Computed values

Q: What does SevenNet-0 (machine-learned potential) give for AuNbHf (P4/nmm)?
A: The cell volume (Z = 2) is 114.7 Å³ and the volume per atom is 19.12 Å³.

Task: estimate the MACE-MPA-0 (machine-learned potential) result for Cu8Co (Immm).
Answer: volume of the unit cell (Z = 2) 214.5 Å³

Task: estimate the PET-MAD-S 1.6 (machine-learned potential) result for TiAu4 (I4/m).
Answer: cell volume (10 atoms) 170.5 Å³

Q: What does r2SCAN+rVV10 give for PtK2SeS (Imm2)?
A: The unit cell volume (10 atoms) is 250.0 Å³.

Q: What does HSE06+D3 give for Sb2SSeTe (Cm)?
A: The unit cell volume (Z = 6) is 850.0 Å³.

Q: What does MACE-MPA-0 (machine-learned potential) give for ZnCu2SiTe4 (Aem2)?
A: The unit cell volume (Z = 4) is 895.3 Å³.

Task: estimate the r2SCAN result for TiSc2SbO6 (R3).
Answer: unit-cell volume (hexagonal axes, 30 atoms) 371.4 Å³ and volume per atom 12.38 Å³

Task: estimate the HSE06 result for TiAu2K2Te4 (C222).
Answer: volume of the conventional unit cell 565.0 Å³ and number of atoms in the cell 18

Q: What does vdW-DF3-opt1 give for ordered WVGe1.5Si2.5 (P4mm)?
A: The unit-cell volume (12 atoms) is 164.6 Å³ and the volume per atom is 13.72 Å³.

Task: estimate the r2SCAN+rVV10 result for AcNaTe2 (Fm-3m).
Answer: unit cell volume (16 atoms) 509.8 Å³ and volume per atom 31.86 Å³

Q: What does r2SCAN+rVV10 give for Ca2BrCl3 (P2_1/m)?
A: The conventional cell volume is 279.7 Å³ and the number of formula units Z is 2.

Task: estimate the PBEsol result for SnCuAu2 (Fm-3m).
Answer: unit-cell volume (16 atoms) 277.8 Å³ and volume per atom 17.36 Å³